Calculated properties

Crystal; Space group; Method; Magnetisation μ_0M [T]; Spin polarisation at the Fermi level [%]
tetragonal Ta8Mn; I4/mmm, no. 139; r2SCAN meta-GGA; 0.13; -17
orthorhombic Sr3Al; Cmcm, no. 63; r2SCAN meta-GGA; 0.016; -55